Formula  Symmetry  Theory  Result
potassium aluminum bromide (KAlBr4)  I41/a, no. 88  r2SCAN  highest vibration at Γ, without the longitudinal shift 397 cm⁻¹; strongest Raman line between 120 and 400 cm⁻¹ 205 cm⁻¹; scattering efficiency of the strongest Raman line between 120 and 400 cm⁻¹ 111.5 10⁻⁹ per cm and steradian; scattering efficiency of all the Raman lines between 120 and 400 cm⁻¹, longitudinal ones aside 128.6 10⁻⁹ per cm and steradian; share of the strongest Raman line between 120 and 400 cm⁻¹ in the spectrum's area 46 %
rubidium strontium chromium oxide (Rb2SrCr2O8)  R-3m, no. 166  r2SCAN  highest vibration at Γ, without the longitudinal shift 976 cm⁻¹; frequency of the strongest infrared line 902 cm⁻¹; share of the strongest infrared line in the strength of all 62 %; strength of the strongest infrared line 3332 km/mol per formula unit; strength per volume of all the infrared lines 25.84 km/mol per Å³
potassium lead fluoride (KPbF3)  R3c, no. 161  r2SCAN  highest vibration at Γ, without the longitudinal shift 382 cm⁻¹; strongest Raman line between 120 and 400 cm⁻¹ 142 cm⁻¹; scattering efficiency of the strongest Raman line between 120 and 400 cm⁻¹ 47.5 10⁻⁹ per cm and steradian; scattering efficiency of all the Raman lines between 120 and 400 cm⁻¹, longitudinal ones aside 187.3 10⁻⁹ per cm and steradian; share of the strongest Raman line between 120 and 400 cm⁻¹ in the spectrum's area 22 %
yttrium zirconium nickel hydride (YZrNi2H6)  Amm2, no. 38  r2SCAN  highest vibration at Γ, without the longitudinal shift 1400 cm⁻¹; lowest optical vibration 124 cm⁻¹; frequency of H in step with its own copies 1090 cm⁻¹
LaNiBiH2  P63/mmc  r2SCAN  highest vibration at Γ, without the longitudinal shift 1453 cm⁻¹; lowest optical vibration 69 cm⁻¹; frequency of H in step with its own copies 979 cm⁻¹
rhombohedral LaOF  -  r2SCAN  highest vibration at Γ, without the longitudinal shift 451 cm⁻¹; strongest Raman line between 120 and 400 cm⁻¹ 372 cm⁻¹; scattering efficiency of the strongest Raman line between 120 and 400 cm⁻¹ 216.5 10⁻⁹ per cm and steradian; scattering efficiency of all the Raman lines between 120 and 400 cm⁻¹, longitudinal ones aside 353.0 10⁻⁹ per cm and steradian; share of the strongest Raman line between 120 and 400 cm⁻¹ in the spectrum's area 51 %
Sr-Mg-Pt compound SrMg2Pt  Cmcm, no. 63  r2SCAN  highest vibration at Γ, without the longitudinal shift 272 cm⁻¹; lowest optical vibration 54 cm⁻¹; frequency of Sr in step with its own copies 98 cm⁻¹
Na3CoC3O3  P-62m, no. 189  r2SCAN  highest vibration at Γ, without the longitudinal shift 1745 cm⁻¹; frequency of the strongest infrared line 1616 cm⁻¹; share of the strongest infrared line in the strength of all 85 %; strength of the strongest infrared line 7324 km/mol per formula unit; strength per volume of all the infrared lines 56.41 km/mol per Å³
Tl2(C3H6)(B12H12)  P1  r2SCAN+rVV10  highest vibration at Γ, without the longitudinal shift 3244 cm⁻¹; strongest Raman line between 700 and 1400 cm⁻¹ 761 cm⁻¹; scattering efficiency of the strongest Raman line between 700 and 1400 cm⁻¹ 244.2 10⁻⁹ per cm and steradian; scattering efficiency of all the Raman lines between 700 and 1400 cm⁻¹, longitudinal ones aside 488.8 10⁻⁹ per cm and steradian; share of the strongest Raman line between 700 and 1400 cm⁻¹ in the spectrum's area 20 %
rubidium copper selenide (RbCuSe)  Cmcm, no. 63  r2SCAN+rVV10  highest vibration at Γ, without the longitudinal shift 317 cm⁻¹; frequency of the strongest Raman line 194 cm⁻¹; scattering efficiency of the strongest Raman line above 50 cm⁻¹ 174.3 10⁻⁹ per cm and steradian; scattering efficiency of all the Raman lines above 50 cm⁻¹, longitudinal ones aside 320.3 10⁻⁹ per cm and steradian; share of the strongest Raman line in the area of all above 50 cm⁻¹, longitudinal ones aside 54 %
CsPO2S  P21/c  r2SCAN+rVV10  highest vibration at Γ, without the longitudinal shift 1201 cm⁻¹; scattering efficiency of the strongest Raman line between 120 and 400 cm⁻¹ 31.9 10⁻⁹ per cm and steradian; scattering efficiency of all the Raman lines between 120 and 400 cm⁻¹, longitudinal ones aside 123.0 10⁻⁹ per cm and steradian; share of the strongest Raman line between 120 and 400 cm⁻¹ in the spectrum's area 10 %
cesium lithium lutetium bromide (Cs2LiLuBr6)  Fm-3m, no. 225  r2SCAN+rVV10  highest vibration at Γ, without the longitudinal shift 210 cm⁻¹; strongest Raman line between 120 and 400 cm⁻¹ 186 cm⁻¹; scattering efficiency of the strongest Raman line between 120 and 400 cm⁻¹ 47.6 10⁻⁹ per cm and steradian; scattering efficiency of all the Raman lines between 120 and 400 cm⁻¹, longitudinal ones aside 50.9 10⁻⁹ per cm and steradian; share of the strongest Raman line between 120 and 400 cm⁻¹ in the spectrum's area 23 %
zirconium cobalt hydride (ZrCoH3)  Cmcm, no. 63  r2SCAN  highest vibration at Γ, without the longitudinal shift 1480 cm⁻¹; lowest optical vibration 141 cm⁻¹; frequency of H in step with its own copies 1130 cm⁻¹
cubic K2Sn2O3  -  r2SCAN  highest vibration at Γ, without the longitudinal shift 658 cm⁻¹; frequency of the strongest infrared line 531 cm⁻¹; share of the strongest infrared line in the strength of all 56 %; strength of the strongest infrared line 2891 km/mol per formula unit; strength per volume of all the infrared lines 35.22 km/mol per Å³
Sr-Mg-In compound SrMgIn3  I-4m2, no. 119  r2SCAN  highest vibration at Γ, without the longitudinal shift 203 cm⁻¹; lowest optical vibration 52 cm⁻¹; frequency of Sr in step with its own copies 81 cm⁻¹
rubidium potassium molybdenum oxide (RbKMoO4)  C2/m, no. 12  r2SCAN  highest vibration at Γ, without the longitudinal shift 907 cm⁻¹; strongest Raman line between 700 and 1400 cm⁻¹ 907 cm⁻¹; scattering efficiency of the strongest Raman line between 700 and 1400 cm⁻¹ 93.7 10⁻⁹ per cm and steradian; scattering efficiency of all the Raman lines between 700 and 1400 cm⁻¹, longitudinal ones aside 125.6 10⁻⁹ per cm and steradian; share of the strongest Raman line between 700 and 1400 cm⁻¹ in the spectrum's area 31 %